Calculated properties

crystal	symmetry	case	method	remark	result
TaRuNi2O6	R3	-	r²SCAN	-	cell volume per atom 10.5 Å3/atom
AgUF6	P42/mcm	-	r²SCAN+U shifted to the HSE06 gap	-	n(E ⊥ c) at 589 nm 1.73; refractive index along the c axis at 589 nm 1.69
Zn7Cu2Hf3	R-3m	-	r²SCAN	-	Cu-site V_zz -2.02 ×10²¹ V/m²; η_Q(Cu) 0.00; unsigned quadrupole coupling constant (QCC) of Cu 10.7 MHz; highest NQR transition frequency for Cu 5.37 MHz
Co2SrCl6	C2/c	-	r²SCAN+U+rVV10	-	formation energy -1.57 eV/atom
C12H10MgO5S	C2/c	vacant magnesium site, in equilibrium with the phases into which the crystal would decompose	r²SCAN+rVV10 with HSE06 band edges	further charges may be stable	defect formation energy ΔH_D,q (q = -2, E_F = E_V) 7.56 eV
gold(I) fluoride (AuF)	P2_1/m	-	r²SCAN + spin-orbit coupling	The undoped crystal's own electrons and holes change the coefficient by 10 μV/K or more up to 10²⁰ per cm³ at 300 K, up to 10²⁰ at 600 K and up to 10²⁰ at 900 K, and the second set's often at heavier doping and lower temperature too. Those values hang on the overlap, and on giving electrons and holes the same relaxation time. r2SCAN can close a real gap. HSE06 gives these bands a gap of 0.23 eV	intrinsic thermopower at room temperature 11 μV/K; intrinsic thermopower at 600 K 15 μV/K; intrinsic thermopower at 900 K 16 μV/K
Ba2RhCuN	P4/mmm	-	r²SCAN+rVV10	-	shear elastic modulus 29.8 GPa; Young's modulus E 77.3 GPa; Poisson's ratio 0.30; theoretical density 6.25 g/cm^3; bulk modulus under hydrostatic loading 58.7 GPa; universal anisotropy index A^U 2.9
BaSn3	P63/mmc	-	r²SCAN	-	g(E_F) 0.40 per eV per atom
Sr2YZrO6	P21/c	-	r²SCAN	-	formation energy -3.27 eV/atom
C22H16N2O2	P-1	-	r²SCAN+rVV10	-	elastic constant C44 5.9 GPa; elastic constant C55 12.2 GPa; elastic constant C66 10.7 GPa; elastic constant C14 1.5 GPa; elastic constant C15 -0.5 GPa; elastic constant C16 1.1 GPa
tungsten disilicide (101)/zinc germanium nitride (100) stack	-	-	r²SCAN+rVV10	-	minimum interfacial distance 1.77 Å; interface dipole barrier 0.494 eV
Fe7Zr4Si6	Im-3m	-	r²SCAN	-	shear elastic modulus 96.4 GPa; Young's modulus E 236 GPa; Poisson's ratio 0.22; theoretical density 6.36 g/cm^3; bulk modulus under hydrostatic loading 141 GPa; universal anisotropy index A^U 0.03
Ta3Se	P4/nmm	-	r²SCAN	-	line resistivity at 8 nm linewidth and 300 K (square cross-section, r2SCAN) 39.1 μΩ cm
ScCuSrSe3	P2_1/m	free carriers (electrons)	HSE06 + spin-orbit coupling	-	maximum S²σ/τ at room temperature 6.9 ×10¹⁰ W/(m K² s); maximum S²σ/τ at 600 K 13 ×10¹⁰ W/(m K² s); maximum S²σ/τ at 900 K 19 ×10¹⁰ W/(m K² s)
Ni8Co2V	C2/m	-	r²SCAN	-	occupation n_3d per V atom 3.9; vanadium 3d band centre (filled states only, Fermi level at zero) -2.74 eV; occupation n_3d per Co atom 7.7; cobalt 3d band centre (filled states only, Fermi level at zero) -2.96 eV; occupation n_3d per Ni atom 8.8; nickel 3d band centre (filled states only, Fermi level at zero) -2.34 eV
ZnZrSc	Cmcm	-	r²SCAN	-	ρλ product along the least favorable axis 34.3 ×10⁻¹⁶ Ω m²
PbBa3S4	Pm-3m	-	r²SCAN+rVV10	-	effective mass of electrons 0.26 m₀
Fe3As	P6_3/mmc	spins 120° order	GGA-PBEsol	doubtful	energy relative to the FM-initialized state 136.5 meV per Fe atom
Sc6WO12	R-3	N on O's site, site 18f at 0.02 0.18 0.88	HSE	further charges may be stable	(3+/-) level relative to the valence band maximum 1.83 eV; (3+/-) level's depth below the conduction band minimum 2.83 eV
Be2Na4K2O5	P4_2/mnm	sodium self-interstitial	r²SCAN with HSE06 band edges	-	(+/0) level relative to the valence band maximum 4.00 eV; donor ionization energy (+/0) 0.14 eV
Co3ZnS4	P3m1	-	r²SCAN	-	phonon mean free path at 50% cumulative lattice thermal conductivity at room temperature (BTE, r2SCAN) 303.2 nm; four-phonon (4ph) share of scattering among the phonons responsible for heat transport at room temperature from the Peierls–Boltzmann equation in r2SCAN 19.1 %
Cd2HgS3	Cc	cadmium-on-mercury antisite defect, in the growth that favours it most	r²SCAN+rVV10 with HSE06 band edges	-	midgap formation energy -0.09 eV
ZnNi2P2	C2/m	-	r²SCAN	-	ρλ product along the least favorable axis 15.6 ×10⁻¹⁶ Ω m²
Hf3Sr2O8	C2/m	interstitial antimony	r²SCAN, against HSE06's band edges	-	donor transition level below the conduction band minimum 2.30 eV; acceptor ionisation energy (E_A − E_V) 3.90 eV; depth of the deepest CTL from the closest band edge 2.97 eV